According to PBEsol, SbAlF6 in R-3 has a mean atomic volume of 14.3 A^3/atom.

According to r2SCAN, CsAs4F13 in I-4 (remark: signs depend on the cell's orientation) has an e14 component of the piezoelectric stress tensor of -0.10 C m⁻², an e15 component of the piezoelectric stress tensor of -0.34 C m⁻², an e31 component of the piezoelectric stress tensor of -0.47 C m⁻² and an e36 component of the piezoelectric stress tensor of -0.30 C m⁻².

At the r2SCAN level, MoFe4Pt in F-43m shows an electric field gradient V_zz at Mo of 0.00 ×10²¹ V/m², an electric field gradient V_zz at Fe of -7.22 ×10²¹ V/m², a η of the EFG at Fe of 0.00 and an electric field gradient V_zz at Pt of 0.00 ×10²¹ V/m².

According to r2SCAN, HfNb2Sn in P4/mmm has a DOS at the Fermi level of 0.65 per eV per atom.

According to HSE06, CaPbF6 in Fm-3m has a calculated band gap of 5.99 eV.

According to r²SCAN+rVV10, P4/mmm FeNi(101) on Pnma GeS(100) has a shortest interatomic distance across the interface of 2.28 Å and an interface dipole of 0.96 eV.

At the TM level, Al2B4N3P3 in C222 shows a CBM effective mass of 0.22 m_0.

At the r2SCAN level, AmOCl in P4/nmm shows a Pugh's ratio B/G of 2.05, a longitudinal elastic wave velocity (v_l) of 3.78 km/s, a S-wave velocity V_S of 2.06 km/s, a Debye velocity of 2.29 km/s, a θ_D of 259 K and a minimal lattice thermal conductivity (k_min) of 0.63 W/m-K.

According to r2SCAN, AgCrHfS4 in Imma has an average volume of silver atoms by Bader partitioning of 21.3 Å3, an average volume of chromium atoms by Bader partitioning of 10.1 Å3, an average volume of hafnium atoms by Bader partitioning of 12.3 Å3 and an average volume of sulfur atoms by Bader partitioning of 24.7 Å3.

At the HSE06 + spin-orbit coupling level, electrons in K2ZnBr4 in P21 shows a Seebeck coefficient (1e+18 cm⁻³ doping, 900 K) of -512 uV/K, a Seebeck coefficient (1e+19 cm⁻³ doping, 900 K) of -316 uV/K and a Seebeck coefficient (1e+20 cm⁻³ doping, 900 K) of -139 uV/K.

At the r2SCAN level, BaMn2SbAs in I4mm (remark: not the ground state; doubtful: it relaxed to a cell whose proportions differ from the given one's by over 8%) shows a heat of formation of -0.73 eV atom⁻¹.

According to r2SCAN, Sc3ZnGa in Cmcm (remark: metallic, and in good metals electrons carry most of the heat) has a Pugh's ratio B/G of 1.61, a longitudinal elastic wave velocity (v_l) of 5.56 km/s, a S-wave velocity V_S of 3.24 km/s, a Debye velocity of 3.60 km/s, a θ_D of 395 K and a minimal lattice thermal conductivity (k_min) of 0.91 W/m-K.

At the r²SCAN0 level, two-layer pseudowollastonite (CaSiO3) shows a net magnetization of 0.00 μB per atom.

At the r²SCAN+rVV10 level, K2NpBr2Cl4 in C2/m shows a ΔE_hull of 12 meV atom⁻¹, an E_coh of 3.80 eV atom⁻¹, a volumetric mass density of 3.65 g cm⁻³ and an E_form (SOC) of -2.138 eV atom⁻¹.

At the r²SCAN + spin-orbit coupling level, p-type transport in Sr2CdAs2 in Cmc2_1 (remark: The undoped crystal's own electrons and holes change the coefficient by 10 μV/K or more up to 10¹⁸ per cm³ at 900 K, and the second set's often at heavier doping and lower temperature too. Those values hang on the gap, and on giving electrons and holes the same relaxation time. r2SCAN usually makes a gap too narrow. HSE06 gives these bands a gap of 1.19 eV) shows a Seebeck coefficient (1e+18 cm⁻³ doping, 600 K) of 540 uV/K, a Seebeck coefficient (1e+19 cm⁻³ doping, 600 K) of 346 uV/K, a Seebeck coefficient (1e+20 cm⁻³ doping, 600 K) of 179 uV/K and a Seebeck coefficient (1e+21 cm⁻³ doping, 600 K) of 75 uV/K.

According to r²SCAN+rVV10, Gd6IrI10 in P-1 has a Bader partial charge averaged over Gd sites of 1.63 e, a Bader partial charge averaged over Ir sites of -2.90 e and a Bader partial charge averaged over I sites of -0.69 e.